Computed values

Q: What does vdW-DF3-opt1 give for Y2Ni4In3 (P-3m1)?
A: The cell volume V is 156.5 Å³ and the number of formula units Z is 1.

Task: estimate the MACE-MPA-0 (machine-learned potential) result for Pt5SbSi (P4/mmm).
Answer: cell volume V (7 atoms) 114.8 Å³ and volume per atom 16.41 Å³